Simulation summary

With HSE06, we obtain for C on As's site in Ca2MgAs2 (Cmc21) (site 4a at 0 0.18 0.75) (remark: further charges may be stable) a trap level Et − Ev (0/-) of 0.53 eV and a trap depth Ec − Et (0/-) of 1.37 eV.